Li5O(OH)3 (space group Ama2) by r2SCAN -> unit cell volume 375.4 Å³, number of atoms in the cell 48
Cu2CdSiSSe3 (space group Cm) by r2SCAN -> volume of the unit cell 344.6 Å³, number of formula units Z 2, volume per atom 21.53 Å³
CsLuO2 (space group R32) by r2SCAN -> volume of the unit cell (hexagonal axes, Z = 6) 547.9 Å³, volume per atom 22.83 Å³
Heusler TiCo₂Sn (space group #225) by MACE-MPA-0 (machine-learned potential) -> volume of the conventional unit cell 222.1 Å³, number of formula units Z 4
rock salt stannous selenide (space group #225) by MACE-MPA-0 (machine-learned potential) -> unit cell volume 221.0 Å³, number of atoms in the cell 8, volume per atom 27.62 Å³
trigonal Ag₈O₃F (space group #164) by r2SCAN -> cell volume (12 atoms) 172.7 Å³
1T-SnSe2 (space group P-3m1) by PBE+D3(BJ) -> unit cell volume 76.75 Å³, number of atoms in the cell 3, volume per atom 25.58 Å³
SrCu3Sn4O12 (space group Im-3) by MACE-MPA-0 (machine-learned potential) -> conventional cell volume 473.5 Å³, number of formula units Z 2, volume per atom 11.84 Å³
cubic Gd₃Sc₅O₁₂ (space group #230) by r2SCAN -> conventional cell volume (160 atoms) 2130 Å³, volume per atom 13.31 Å³
monoclinic BiIn₃₁Se₃₂S₁₆ (space group #8) by HSEsol -> unit cell volume 5258 Å³, number of atoms in the cell 160, volume per atom 32.86 Å³
cubic CrFeGe₂ (space group #225) by PBEsol -> unit cell volume 197.8 Å³, number of formula units Z 4, volume per atom 12.36 Å³
tetragonal Hf₅Pt₄Au (space group #123) by r2SCAN -> cell volume V 184.5 Å³, number of formula units Z 1
rhombohedral FeCr₂SnO₆ (space group #146) by PBEsol -> volume of the conventional unit cell (hexagonal axes, 30 atoms) 311.9 Å³
hexagonal RhZrNb₂S₆ (space group #182) by r2SCAN -> unit cell volume 363.4 Å³, number of atoms in the cell 20, volume per atom 18.17 Å³
B2 RhGa by r2SCAN -> unit-cell volume 27.09 Å³, number of formula units Z 1
orthorhombic W₂TaN₃ (space group #71) by SevenNet-0 (machine-learned potential) -> unit-cell volume (12 atoms) 125.5 Å³